Simulation summary

According to DFT (r2SCAN), Pd2Ag2Ga7 (C2/m) has a Ga 4p PDOS per atom integrated over occupied states of 2.0 and a mean energy of the filled gallium 4p states measured from the Fermi level of -4.26 eV.
According to DFT (r2SCAN), AlCuAc$_2$O$_6$ (P4/mmm, no. 123) has an Ac 5f PDOS per atom integrated over occupied states of 0.4, an occupied Ac 5f band center relative to the valence band maximum of -2.67 eV, an O 2p PDOS per atom integrated over occupied states of 4.9 and an occupied O 2p band center relative to the valence band maximum of -2.56 eV.
According to DFT (r2SCAN), Gd2OS2 (P21/c) has a S 3p PDOS per atom integrated over occupied states of 4.7 and an occupied S 3p band center relative to the valence band maximum of -1.70 eV.
At the DFT (r2SCAN) level, Zn$_2$MgLa (Fm$\bar{3}$m, no. 225) shows a La 5d PDOS per atom integrated over occupied states of 3.5, a mean energy of the filled lanthanum 5d states measured from the Fermi level of -2.02 eV, a La 4f PDOS per atom integrated over occupied states of 0.2, a mean energy of the filled lanthanum 4f states measured from the Fermi level of -1.06 eV, a Zn 3d PDOS per atom integrated over occupied states of 9.9 and a mean energy of the filled zinc 3d states measured from the Fermi level of -7.43 eV.
According to DFT (r2SCAN), Sn$_3$BiBa$_4$O$_{12}$ (Im$\bar{3}$m, no. 229) has a Sn 5s PDOS per atom integrated over occupied states of 0.6, a mean energy of the filled tin 5s states measured from the Fermi level of -7.50 eV, a Sn 5p PDOS per atom integrated over occupied states of 0.9, a mean energy of the filled tin 5p states measured from the Fermi level of -5.01 eV, an O 2p PDOS per atom integrated over occupied states of 5.2 and a mean energy of the filled oxygen 2p states measured from the Fermi level of -3.07 eV.
According to DFT (r2SCAN), AlAg$_3$Ca$_3$ (C2/m, no. 12) has an Ag 4d PDOS per atom integrated over occupied states of 9.9, a mean energy of the filled silver 4d states measured from the Fermi level of -5.20 eV, an Al 3p PDOS per atom integrated over occupied states of 2.9 and a mean energy of the filled aluminum 3p states measured from the Fermi level of -2.20 eV.
At the DFT (r2SCAN) level, Ru$_2$V$_2$SbAs (Pm, no. 6) shows a Sb 5p PDOS per atom integrated over occupied states of 3.5, an occupied Sb 5p band center relative to the valence band maximum of -3.78 eV, an As 4s PDOS per atom integrated over occupied states of 1.6, an occupied As 4s band center relative to the valence band maximum of -11.72 eV, an As 4p PDOS per atom integrated over occupied states of 3.7 and an occupied As 4p band center relative to the valence band maximum of -4.00 eV.
At the DFT (r2SCAN) level, HfCe$_2$Sr$_3$N$_6$ (C2/m, no. 12) shows a N 2p PDOS per atom integrated over occupied states of 4.3 and an occupied N 2p band center relative to the valence band maximum of -1.40 eV.
According to DFT (r2SCAN), SnAu$_4$Sb (F$\bar{4}$3m, no. 216) has a Sb 5s PDOS per atom integrated over occupied states of 1.9, a mean energy of the filled antimony 5s states measured from the Fermi level of -8.86 eV, a Sb 5p PDOS per atom integrated over occupied states of 3.3 and a mean energy of the filled antimony 5p states measured from the Fermi level of -3.17 eV.
According to DFT (r2SCAN), Ca5MgPd6 (Immm) has a Pd 4d PDOS per atom integrated over occupied states of 9.7 and a mean energy of the filled palladium 4d states measured from the Fermi level of -2.76 eV.
At the DFT (r2SCAN) level, Cu$_2$O$_3$ (R$\bar{3}$c, no. 167) shows a Cu 3d PDOS per atom integrated over occupied states of 8.9, an occupied Cu 3d band center relative to the valence band maximum of -3.65 eV, an O 2p PDOS per atom integrated over occupied states of 5.0 and an occupied O 2p band center relative to the valence band maximum of -3.46 eV.
According to DFT (r2SCAN), Ni2Sb (P4/nmm) has a Ni 3d PDOS per atom integrated over occupied states of 8.9, a mean energy of the filled nickel 3d states measured from the Fermi level of -1.95 eV, a Sb 5s PDOS per atom integrated over occupied states of 1.7, a mean energy of the filled antimony 5s states measured from the Fermi level of -10.28 eV, a Sb 5p PDOS per atom integrated over occupied states of 3.6 and a mean energy of the filled antimony 5p states measured from the Fermi level of -4.47 eV.